Pd3CuO4 (Pmna, no. 53), start: r²SCAN+U
functional: G₀W₀@r²SCAN+U
splitting of the conduction edge between the spins by G0W0 from r2SCAN+U: 0.00 eV
splitting of the valence edge between the spins by G0W0 from r2SCAN+U: 0.00 eV

EuC2 (I4/mmm), (101) surface, ending in half a plane of C over half a plane of C and Eu
functional: r2SCAN
outer atoms move out from slab middle (C): -0.43 Å

TiMo2 (P-3m1), (10-11) surface, 8.9 Å film
functional: LDA
work function: 4.14 eV

RbLuO2(10-14) (R-3m) contacted by Al(111) (Fm-3m)
functional: r²SCAN+rVV10 with HSE06 band edges
remark: this method failed a lab check: a barrier's change between two metals on one substrate
electron barrier: 1.79 eV
hole barrier: 3.38 eV

Mg2InAl (R-3m)
functional: r2SCAN
permittivity at 633 nm (ε1): -27
permittivity at 633 nm (ε2): 35

MgNa2SiO4 (Pc, no. 7)
functional: r2SCAN
static dielectric constant: 5.3

IrMo5Nb6 (Immm, no. 71)
functional: r2SCAN
width of hyperbolic range: 0.00 eV
mean interband ε2 from 800 to 2500 nm: 51

GaCu5O4 (P2_1/m, no. 11)
functional: r2SCAN
formation energy: -0.85 eV/atom

apatite-type NaSr3GdP3O12F, T/K = 600
functional: r2SCAN
cubic forces at classical thermal displacements percent of harmonic: 19
four phonon percent of heat carrying phonons scattering: 21
tunnelling percent of conductivity: 56

stannite SnCdCu2Se4, Co_Cu defect, substitution level 1/8
functional: r2SCAN
lattice constant a: 5.864 Å
lattice constant c: 11.51 Å
mean distance from the doped site to its 4 nearest neighbours: 2.417 Å
change in volume per atom: 0.694 %

AlVHf2 (P4/mmm, no. 123)
functional: r2SCAN
states at Fermi level with spin-orbit coupling: 0.49 per eV per atom
cohesive energy with spin-orbit coupling: 5.31 eV/atom

BiTeSe4 (P-1), sheet, 2 layers
functional: rVV10
remark: doubtful: the cells may differ in a second way, such as a distortion that only some of them made, so their differences needn't come from the stated change
height between the outermost atoms: 9.398 Å
mean spacing of the layers: 5.953 Å

CoZrC (P-62m, no. 189), (10-10) surface plane, 20.6 Å thick film
functional: r2SCAN
net magnetic moment: 0.37 μB/atom

Ga6N2P3As (P3m1, no. 156), +3% (0001) biaxial strain, out-of-plane dimension fixed
functional: r2SCAN
lowest optical phonon at the zone centre (negative if imaginary): 47.89 cm⁻¹

In4HgP4S (R3m, no. 160), Sn_In defect, 3a site (0, 0, 0.4), most favorable growth conditions for the defect
functional: r²SCAN+rVV10 with HSE06 band edges
formation energy with Fermi level at valence band top (charge +1): -0.45 eV
formation energy with Fermi level at valence band top (charge 0): 0.71 eV

MoBaSe3 (P6_3/mmc, no. 194), pressure: 3 GPa
functional: r2SCAN
lattice constant a: 6.945 Å
lattice constant c: 5.948 Å
density: 6.286 g/cm³
mean distance to the nearest neighbour: 2.739 Å
shortest distance from Se to its first shell of neighbours: 2.556 Å
longest distance from Se to its first shell of neighbours: 2.556 Å

GaPd2Y (Fm-3m, no. 225)
functional: PET-OMAD-S (machine-learned potential)
lowest optical phonon at the zone centre (negative if imaginary): 77.16 cm⁻¹

PdSO4 (C2/c), N on O's site, site 8f at 0.17 0.06 0.79
functional: HSE06
transition level above valence band (0/-1): 2.21 eV
transition level below conduction band (0/-1): 0.94 eV

Mn2Ni3Rh3 (Pmmm)
functional: r2SCAN
largest spin moment within a sphere: 3.61 μB

AlNbO4(110) (C2/m)/Cu2ZnGeS4(110) (I-42m)
functional: r²SCAN+rVV10
work of separation: 0.88 J/m²
shortest distance across: 1.94 Å
interface dipole: -0.08 eV

huntite-type YFe3(BO3)4 (R32)
functional: r²SCAN+U
bulk over shear modulus: 2.99
longitudinal sound speed: 8.02 km/s
transverse sound speed: 3.86 km/s
mean sound speed: 4.34 km/s
Debye temperature: 600 K
minimum lattice thermal conductivity: 1.9 W/(m K)

Ti2Sr5N6 (C2/c, no. 15)
functional: r2SCAN
nearest neighbours (Ti–N): 1.89 Å
nearest neighbours (Sr–N): 2.53 Å

BiAsN (Cm, no. 8)
functional: r²SCAN+rVV10 and r²SCAN
elastic constant (C11): 58.0 GPa
elastic constant (C12): 18.3 GPa
elastic constant (C13): 4.0 GPa
elastic constant (C22): 57.5 GPa
elastic constant (C23): 5.7 GPa
elastic constant (C33): 9.9 GPa

SnRu2Sc8 (Imm2, no. 44)
functional: r2SCAN
interband ε2 (3 eV): 16
interband ε2 (5 eV): 6.9

Pt4Pd3Mn2 (C2/m, no. 12)
functional: r2SCAN
net magnetic moment: 0.00 μB/atom

ScBiCa2O6 (P2_1/c, no. 14)
functional: r²SCAN+rVV10
shear modulus: 81 GPa
Young's modulus: 207 GPa

Dion–Jacobson layered perovskite Nb3Ca2RbO10, electrons as charge carriers
functional: r²SCAN + spin-orbit coupling
Seebeck coefficient at 300 K (doping 1e+18 per cm³): -443 μV/K
Seebeck coefficient at 300 K (doping 1e+19 per cm³): -247 μV/K
Seebeck coefficient at 300 K (doping 1e+20 per cm³): -97 μV/K
Seebeck coefficient at 300 K (doping 1e+21 per cm³): -21 μV/K

RuAl2 (Fddd), Al migration by the vacancy mechanism, path: the easiest that leads in all three directions
functional: r²SCAN on a learned potential's paths
migration barrier in all three directions: 0.61 eV

CdLiNaSiSe4 (Pc, no. 7)
functional: HSE06 with spin-orbit coupling
excess of the least direct gap over the band gap by HSE06 with spin-orbit coupling: 0.07 eV
narrowing of HSE06's band gap by spin-orbit coupling: 0.03 eV

Pt4Co3Mn (Pmma, no. 51)
functional: r2SCAN
resistivity times mean free path along worst axis: 14.3 ×10⁻¹⁶ Ω m²
spin polarisation of current: 55 %

Sn2Au2PtGe2 (C2/m, no. 12)
functional: r2SCAN
colour CIELAB (L*): 85
colour CIELAB (a*): 1
colour CIELAB (b*): 4
colour CIELAB (C*): 4

Pd2LaCaGe4 (Amm2, no. 38)
functional: r2SCAN
calculated band gap: 0.00 eV